Computed values

| Compound | Space group | Method | Remark | Result |
|---|---|---|---|---|
| orthorhombic Hf6Ag5Au | Cmm2 | N12 | - | conventional cell volume (24 atoms) 454.6 Å³ |
| tetragonal Co2N (dicobalt nitride) | P4_2/mnm | SCAN | - | unit cell volume (6 atoms) 53.97 Å³ |
| tetragonal C4H12Cl2CuN20 | P4nc | rVV10 | - | cell volume 787.4 Å³; number of formula units Z 2 |
| orthorhombic NbPtAl | Imma | r²SCAN | - | volume of the conventional unit cell (Z = 4) 188.8 Å³ |
| tetragonal CoCu2SiSe4 | I-42m | BEEF-vdW | not the ground state | conventional cell volume 347.8 Å³; number of formula units Z 2 |
| monoclinic InAl3Sb2As2 | Cm | GGA-PBEsol | - | conventional cell volume 434.1 Å³; number of formula units Z 2 |
| tetragonal MgLaNS | P4/mmm | GGA-PBEsol | - | unit cell volume (4 atoms) 74.50 Å³ |
| monoclinic Y2Pt3Ga9 | C2/c | r²SCAN | - | unit cell volume 954.8 Å³; number of atoms in the cell 56 |
| tetragonal Nb8Ir | I4/mmm | HSE | - | conventional cell volume (Z = 2) 310.8 Å³ |
| trigonal RhCu | P3m1 | r²SCAN | - | volume of the conventional unit cell 51.26 Å³; number of atoms in the cell 4 |
| tetragonal SrNi2P2 | I4/mmm | HSE | - | cell volume 166.9 Å³; number of formula units Z 2; volume per atom 16.69 Å³ |
| trigonal Sc2CF2 | P-3m1 | HSE06+D3(BJ) | - | volume of the conventional unit cell (Z = 1) 60.25 Å³; volume per atom 12.05 Å³ |